[r2SCAN+rVV10] K3Bi2ScS6 (potassium bismuth scandium sulfide) (C2/m, No. 12): energy above hull = 5 meV/atom, cohesive energy = 3.86 eV/atom, density = 4.20 g/cm³, formation energy with spin-orbit coupling = -1.255 eV/atom
[r2SCAN+rVV10] MgPbGe2Cl8 (P-1, No. 2): energy above hull = 65 meV/atom, cohesive energy = 3.30 eV/atom, density = 3.44 g/cm³, formation energy with spin-orbit coupling = -1.312 eV/atom
[r2SCAN+rVV10] KLi3Th2Se6 (potassium lithium thorium selenide) (C2/m, No. 12): energy above hull = 81 meV/atom, cohesive energy = 4.57 eV/atom, density = 5.26 g/cm³, formation energy with spin-orbit coupling = -1.678 eV/atom
[r2SCAN] Rb3Sr2NpO6 (C2/m): energy above hull = 0.0 meV/atom, cohesive energy = 4.90 eV/atom, density = 5.68 g/cm³, formation energy with spin-orbit coupling = -2.643 eV/atom
[r2SCAN] Ba2Ta6O21Se2 (C2/m, No. 12): energy above hull = 0.0 meV/atom, cohesive energy = 6.55 eV/atom, density = 6.85 g/cm³, formation energy with spin-orbit coupling = -2.787 eV/atom
[r2SCAN+U] Sr2NiRhO5 (strontium nickel rhodium oxide) (Cc, No. 9): energy above hull = 107 meV/atom, density = 5.95 g/cm³
[r2SCAN+rVV10] NaInCl3 (sodium indium chloride) (R3, No. 146): energy above hull = 32 meV/atom, cohesive energy = 3.16 eV/atom, density = 3.04 g/cm³
[r2SCAN] copper chromite (CuCr2O4) (I41/amd, No. 141): energy above hull = 8 meV/atom, cohesive energy = 5.13 eV/atom, density = 5.47 g/cm³ [measured: density 5.4 g/cm³ (tetragonal spinel)]
[r2SCAN+U] KV(CO3)(PO4) (P21): energy above hull = 41 meV/atom, density = 2.82 g/cm³
[r2SCAN] TiCuKSe2S (P21/m, No. 11): energy above hull = 3 meV/atom, cohesive energy = 4.12 eV/atom, density = 4.25 g/cm³
[r2SCAN] Na3LiNp2S6 (C2/m): energy above hull = 0.0 meV/atom, cohesive energy = 4.34 eV/atom, density = 4.57 g/cm³, formation energy with spin-orbit coupling = -1.735 eV/atom
[r2SCAN+rVV10] CH5N5O6PbS (P-1, No. 2): energy above hull = 519 meV/atom, cohesive energy = 3.91 eV/atom, density = 3.24 g/cm³, formation energy with spin-orbit coupling = -0.389 eV/atom
[r2SCAN+rVV10] C9H10N4O2S (P-1, No. 2): energy above hull = 324 meV/atom, cohesive energy = 4.71 eV/atom, density = 1.60 g/cm³
[r2SCAN+rVV10] Ga5I4Br (I4, No. 79): energy above hull = 120 meV/atom, cohesive energy = 2.55 eV/atom, density = 4.65 g/cm³, formation energy with spin-orbit coupling = -0.294 eV/atom
[r2SCAN] Mg2Na3SbSe6 (C2/m, No. 12): energy above hull = 7 meV/atom, cohesive energy = 3.10 eV/atom, density = 4.23 g/cm³, formation energy with spin-orbit coupling = -1.072 eV/atom
[r2SCAN] BaCu2As2O8 (P21/c, No. 14): energy above hull = 10 meV/atom, cohesive energy = 4.52 eV/atom, density = 4.95 g/cm³
[r2SCAN+rVV10] LiBaPuTe3 (lithium barium plutonium telluride) (Cmcm, No. 63): energy above hull = 0.0 meV/atom, cohesive energy = 4.12 eV/atom, density = 6.46 g/cm³, formation energy with spin-orbit coupling = -1.590 eV/atom
[r2SCAN+U] K3AgCo2F9 (potassium silver cobalt fluoride) (C2/m, No. 12): energy above hull = 16 meV/atom, density = 3.97 g/cm³
[r2SCAN+rVV10] LaInTe2 (lanthanum indium telluride) (R-3m, No. 166): energy above hull = 113 meV/atom, cohesive energy = 4.19 eV/atom, density = 5.79 g/cm³, formation energy with spin-orbit coupling = -1.208 eV/atom
[r2SCAN] Mg2PdO4 (magnesium palladium oxide) (Cmmm, No. 65): energy above hull = 0.0 meV/atom, cohesive energy = 4.65 eV/atom, density = 4.80 g/cm³
[r2SCAN+U] Cr3Ti4P6O24 (P-1, No. 2): energy above hull = 21 meV/atom, density = 3.55 g/cm³
[r2SCAN+U] Ni3Li2AsO8 (R-3, No. 148): energy above hull = 23 meV/atom, density = 4.87 g/cm³
[r2SCAN] SrTcF6 (strontium technetium fluoride) (R-3, No. 148): energy above hull = 0.0 meV/atom, cohesive energy = 4.84 eV/atom, density = 4.81 g/cm³
[r2SCAN] Ce2RhSi3 (cerium rhodium silicide) (P6/mmm, No. 191): energy above hull = 0.0 meV/atom, cohesive energy = 5.52 eV/atom, density = 6.31 g/cm³
[r2SCAN+rVV10] C8H13NO6 (P21, No. 4): energy above hull = 340 meV/atom, cohesive energy = 4.45 eV/atom, density = 1.68 g/cm³
[r2SCAN] Ca3OSe2 (C2/c, No. 15): energy above hull = 103 meV/atom, cohesive energy = 4.88 eV/atom, density = 3.48 g/cm³
[r2SCAN+U+rVV10] CsAgFe2I8 (P-3): energy above hull = 38 meV/atom, density = 4.87 g/cm³, formation energy with spin-orbit coupling = -0.530 eV/atom
[r2SCAN] BaSrCu2O4 (barium strontium copper oxide) (P4/mmm, No. 123): energy above hull = 36 meV/atom, cohesive energy = 4.74 eV/atom, density = 6.13 g/cm³
[r2SCAN] CaOBr2 (Cm): energy above hull = 34 meV/atom, cohesive energy = 3.60 eV/atom, density = 3.75 g/cm³
[r2SCAN] Ba2BO3Br (P-3m1, No. 164): energy above hull = 0.0 meV/atom, cohesive energy = 5.84 eV/atom, density = 4.68 g/cm³
[r2SCAN] Ti-Pt-Bi compound Ti3Pt4Bi4 (I-42m, No. 121): energy above hull = 50 meV/atom, cohesive energy = 4.77 eV/atom, density = 11.64 g/cm³, formation energy with spin-orbit coupling = -0.525 eV/atom
[r2SCAN+U] BaCoTaO5 (barium cobalt tantalum oxide) (C2/c, No. 15): energy above hull = 82 meV/atom, density = 6.58 g/cm³, formation energy with spin-orbit coupling = -2.636 eV/atom